Al4AsSb3 (space group I-42m) was studied in MACE-MPA-0 (machine-learned potential), where its unit-cell volume equals 449.1 Å³ and its number of formula units Z equals 2.
Within GGA-PBE, Sn2SSe (space group R-3m) is found to have a unit-cell volume (hexagonal axes, 12 atoms) of 315.0 Å³.
Pb2SeTe (space group P4/mmm) was studied in DFT-LDA, where its unit-cell volume equals 122.2 Å³, its number of atoms in the cell equals 4 and its volume per atom equals 30.55 Å³.
BiLiS2 (space group R-3m) was studied in r²SCAN+D4, where its unit-cell volume (hexagonal axes, 12 atoms) equals 254.3 Å³ and its volume per atom equals 21.19 Å³.